Computed values

formula & space group & method & result \\
\hline
Zr3N & P6322 & r2SCAN & cell volume (8 atoms) 146.5 Å³ \\
Te4 Ti2 Zn1 & Fd$\bar{3}$m, no. 227 & r2SCAN & unit-cell volume 1557 Å³; number of formula units Z 8; volume per atom 27.81 Å³ \\
Ni1 V3 & Pm$\bar{3}$n, no. 223 & PET-OMat-S (machine-learned potential) & unit cell volume 101.4 Å³; number of atoms in the cell 8 \\
Fe1 Ni1 Pd1 Pt1 & Pmmm, no. 47 & PBE & unit cell volume (Z = 1) 54.60 Å³ \\
beta-NaFeO2-type LiGaSe$_2$ & - & optB88-vdW & cell volume (16 atoms) 380.8 Å³ \\
ordered AgIn$_{0.5}$Ga$_{0.5}$SeTe & C2, no. 5 & PET-MAD-S 1.6 (machine-learned potential) & unit cell volume 468.2 Å³; number of atoms in the cell 16; volume per atom 29.27 Å³ \\
CsCl-type ScRu & - & PBEsol & unit-cell volume (2 atoms) 31.81 Å³ \\
Ga5 Mg1 Pt4 & Cm, no. 8 & PET-OMat-S (machine-learned potential) & volume of the conventional unit cell 342.9 Å³; number of atoms in the cell 20 \\
Ca1 Se3 Sn2 & Immm, no. 71 & PET-OMat-S (machine-learned potential) & unit cell volume (12 atoms) 332.8 Å³; volume per atom 27.73 Å³ \\
α-MoSi2 & I4/mmm & WC & unit cell volume 80.70 Å³; number of formula units Z 2 \\
V3Cr5Ag2 & P4/nmm & r2SCAN & volume of the conventional unit cell 551.2 Å³; number of formula units Z 4 \\
Hg1 O1 Ti3 & Pm$\bar{3}$m, no. 221 & PBEsol & unit cell volume (Z = 1) 69.95 Å³ \\
Al5 Fe1 Mn4 & P4/m, no. 83 & r2SCAN & unit cell volume 136.8 Å³; number of atoms in the cell 10; volume per atom 13.68 Å³ \\
Al3 As1 P2 & Imm2, no. 44 & PBEsol & volume of the unit cell 254.6 Å³; number of atoms in the cell 12; volume per atom 21.22 Å³ \\
As1 Au5 Pd6 & Immm, no. 71 & r2SCAN & unit-cell volume (Z = 2) 387.8 Å³ \\
Bi2 Mg1 & C2/m, no. 12 & PBEsol & volume of the unit cell (12 atoms) 334.7 Å³ \\
B2 PdCu & - & r2SCAN & volume of the unit cell 26.46 Å³; number of formula units Z 1 \\
Ca1 Mg1 O18 Sn5 Sr3 Y2 & P2$_1$/m, no. 11 & HSE06 & volume of the conventional unit cell (Z = 2) 751.2 Å³ \\
RbAlO2 & Fd-3m & r2SCAN & unit cell volume (Z = 8) 517.8 Å³; volume per atom 16.18 Å³ \\
cubic GaAs & - & LDA & unit cell volume (8 atoms) 177.7 Å³ \\
Pb2SnGeS4 & Pm & rev-vdW-DF2 & unit cell volume (8 atoms) 194.6 Å³; volume per atom 24.33 Å³ \\
2H beta-GaSe & - & r2SCAN+rVV10 & volume of the unit cell (Z = 4) 196.6 Å³ \\
Co1 Ni3 Si8 & Cmmm, no. 65 & PBEsol & conventional cell volume 306.9 Å³; number of formula units Z 2; volume per atom 12.79 Å³ \\
Cs1 O6 W2 & Fd$\bar{3}$m, no. 227 & PBEsol & cell volume V (72 atoms) 1108 Å³; volume per atom 15.39 Å³ \\